Calculated properties

| crystal | space group | method | result |
|---|---|---|---|
| Mo-Rh-Pt compound Mo$_3$RhPt$_2$ | P3m1, trigonal | HISS | unit cell volume (6 atoms) 90.14 Å³ |
| alpha-bismuth oxide | P2$_1$/c, monoclinic | r²SCAN | unit cell volume (20 atoms) 334.0 Å³ |
| SnGeSi$_3$ | R3m, rhombohedral | GGA-PBE | unit cell volume (hexagonal axes) 722.7 Å³; number of atoms in the cell 30; volume per atom 24.09 Å³ |
| BaPbHgO2I2 | Cm | vdW-DF-C09 | unit cell volume (Z = 2) 372.7 Å³ |
| HfNb3N4 | R-3m | GGA-PBEsol | unit cell volume (hexagonal axes, 24 atoms) 256.9 Å³ |
| scandium oxyfluoride (ScOF) | Pmmn, orthorhombic | rev-vdW-DF2 | unit cell volume (6 atoms) 70.93 Å³ |
| MgCdZn$_2$S$_4$ (magnesium cadmium zinc sulfide) | I-4m2, tetragonal | MACE-MPA-0 (machine-learned potential) | unit cell volume (16 atoms) 288.9 Å³ |
| Pd-Au-In compound PdAuIn$_2$ | P-3m1, trigonal | DFT-LDA | unit cell volume 81.27 Å³; number of formula units Z 1 |
| SnPbZrTiO$_6$ | R3m, rhombohedral | GGA-PBEsol | unit cell volume (hexagonal axes) 399.8 Å³; number of atoms in the cell 30 |
| UTcC2 | Pnma | HSE | unit cell volume 188.7 Å³; number of atoms in the cell 16 |
| InAl$_5$As$_3$P$_3$ | P3m1, trigonal | HISS | unit cell volume (Z = 1) 266.9 Å³ |
| HP3-silicon disulfide | - | SOGGA11 | unit cell volume (Z = 4) 318.0 Å³; volume per atom 26.50 Å³ |
| LaCaNiCu | Amm2 | r²SCAN | unit cell volume (8 atoms) 185.8 Å³; volume per atom 23.23 Å³ |
| Sc$_4$As$_3$Se | Pm-3m, cubic | r²SCAN | unit cell volume (Z = 1) 163.4 Å³; volume per atom 20.42 Å³ |
| SiGe | P-6m2, hexagonal | SCAN+rVV10 | unit cell volume 167.8 Å³; number of formula units Z 4; volume per atom 20.98 Å³ |
| Nb-Ga-Co compound Nb$_6$GaCo | Pm-3, cubic | r²SCAN | unit cell volume 133.4 Å³; number of formula units Z 1 |